rVV10 gives a freestanding sheet of ordered Hf0.25Zr0.25Ti0.5S2 (space group C2/m) (2L) a cleavage energy of 0.43 J m-2.
rVV10 gives a freestanding sheet of Li2RuBr6 (space group P-31m) (layer count 1) a cleavage energy of 0.28 J m-2.
r2SCAN+rVV10 predicts that a sheet of alpha-SnSe (space group Pnma) (3 layers) has a cleavage energy of 0.50 J m-2.
r2SCAN+D3(BJ) predicts that a freestanding sheet of Ga2SnI6 (space group R3) (2L) has a cleavage energy of 0.17 J m-2.
SevenNet-0+D3(BJ) (machine-learned potential) predicts that a freestanding sheet of Sb6Se2Te7 (space group Cm) (layer count 1) has a cleavage energy of 0.42 J m-2.
r2SCAN+D3(BJ) predicts that a sheet of MoReS3Te (space group Pm) (5 layers) has a cleavage energy of 0.54 J m-2.
rVV10 gives a sheet of Tl2HfSe3 (space group P21/m) (1 layer) a cleavage energy of 0.59 J m-2.
r2SCAN+rVV10 gives a freestanding sheet of Cu2CrSe4 (space group P-42m) (layer count 1) a cleavage energy of 0.33 J m-2.